Calculations on Mg₂ZnNiO₄ (space group Pm) with rigid-ion Morse (force field) yield a unit cell volume of 95.16 Å³ and a number of atoms in the cell of 8.
Calculations on In₅Al₂As₇ (space group R3m) with r2SCAN yield a volume of the conventional unit cell (hexagonal axes) of 1126 Å³, a number of atoms in the cell of 42 and a volume per atom of 26.81 Å³.
Calculations on ordered AlP₀.₇₅As₀.₂₅ (space group Pm) with GFN1-xTB (tight binding) yield a unit cell volume of 343.2 Å³ and a number of atoms in the cell of 16.
Calculations on CoNiCuAl₃ (space group P4mm) with MACE-MPA-0 (machine-learned potential) yield a cell volume (6 atoms) of 73.05 Å³.
With r2SCAN, we obtain for LiCu₂NbS₄ (space group I-4) a unit-cell volume (Z = 2) of 311.2 Å³ and a volume per atom of 19.45 Å³.
With r2SCAN+D3(BJ), we obtain for H (space group I4/mmm) (remark: doubtful: it relaxed to a cell whose proportions differ from the given one's by over 8%) a cell volume (4 atoms) of 34.25 Å³ and a volume per atom of 8.561 Å³.
Calculations on Sr2Si2As3P (space group C2) with PBEsol yield a volume of the unit cell of 385.1 Å³, a number of atoms in the cell of 16 and a volume per atom of 24.07 Å³.
With PET-OMAD-S (machine-learned potential), we obtain for BaSrSi (space group Pnma) a volume of the unit cell (Z = 4) of 411.7 Å³ and a volume per atom of 34.31 Å³.
Calculations on Ba₂Zn₂Se₃S (space group Pm) with HSE06 yield a unit cell volume of 277.2 Å³ and a number of atoms in the cell of 8.
With PET-OMat-S (machine-learned potential), we obtain for Ti₂TaC₂N (space group I4mm) a volume of the unit cell of 125.0 Å³ and a number of formula units Z of 2.
Calculations on CaZn(CO₃)₂ (space group P-4n2) with r2SCAN yield a cell volume V of 240.0 Å³ and a number of formula units Z of 2.
Calculations on Ca₄MgSe₅ (space group R-3m) with r2SCAN yield a conventional cell volume (hexagonal axes) of 748.4 Å³ and a number of formula units Z of 3.